Calculated properties

formula	symmetry	method	remark	result
BaFCl	P4/nmm	PBEsol+D3(BJ)	-	volume of the conventional unit cell (6 atoms) 132.1 Å³
Li5N	No. 15	r2SCAN	-	cell volume 327.4 Å³; number of formula units Z 4
GaBNP	No. 156	PBEsol	-	unit-cell volume 47.72 Å³; number of formula units Z 1; volume per atom 11.93 Å³
TiNbCo5Pt	No. 25	LDA	-	volume of the unit cell (Z = 1) 92.75 Å³
Sc3ZnIn3Si2	No. 189	PBEsol	-	unit cell volume 172.5 Å³; number of atoms in the cell 9
Hf8Ir2AgAu	No. 139	PET-MAD-S 1.6 (machine-learned potential)	-	cell volume (24 atoms) 469.8 Å³
KTh2Si6	No. 164	PBE	-	volume of the unit cell 205.2 Å³; number of atoms in the cell 9
Y4FePd	No. 15	r2SCAN	-	unit-cell volume (Z = 4) 625.0 Å³; volume per atom 26.04 Å³
spinel mercury indium sulfide	-	r2SCAN+rVV10	-	conventional cell volume 1294 Å³; number of atoms in the cell 56
cubic antiperovskite Mn3AgN	-	r2SCAN	-	unit cell volume 65.15 Å³; number of atoms in the cell 5
ZrPdSn	No. 62	PBEsol	-	unit cell volume 230.5 Å³; number of atoms in the cell 12
CaPdCuSi2	No. 119	r2SCAN	-	conventional cell volume 167.6 Å³; number of formula units Z 2
Pb2BiSbSe5	No. 8	SCAN	-	volume of the unit cell 546.9 Å³; number of formula units Z 2
body-centered cubic silver	-	PBEsol	-	unit cell volume (2 atoms) 33.52 Å³
LaVN2	No. 123	PBEsol	not the ground state	conventional cell volume (4 atoms) 55.54 Å³
Ta3V3GaGe	No. 146	PBEsol	-	volume of the conventional unit cell (hexagonal axes) 361.0 Å³; number of atoms in the cell 24